Calculated properties

When Be₂Co₁₃Mn₃Si₂ (P4/mmm, no. 123) is calculated with r2SCAN, the magnetic moment is 30.54 μB per formula unit. When MoWV₆ (Amm2, no. 38) is calculated with r2SCAN, the magnetic moment is 0.00 μB per formula unit. We ran optB88-vdW on ScVO2Br2 (Pmm2) (remark: other calculations of this phase find no net moment) and found that its magnetic moment is 2.00 μB per formula unit. When Np₃LiK₄O₁₂ (I4/mmm, no. 139) is calculated with r2SCAN+U, the magnetic moment is 0.00 μB per formula unit. When V2O3F3 (P1) is calculated with r2SCAN+U, the magnetic moment is 1.00 μB per formula unit. We ran PBEsol on Ag₇Mo (I4/mmm, no. 139) (remark: not the ground state) and found that its magnetic moment is 0.00 μB per formula unit. We ran r2SCAN on Fe₃Mn₃Si₂ (R3m, no. 160) (remark: the magnetic order is undecided) and found that its magnetic moment is 0.00 μB per formula unit. When Co₇Fe (Fm3̄m, no. 225) is calculated with PBEsol, the magnetic moment is 13.75 μB per formula unit.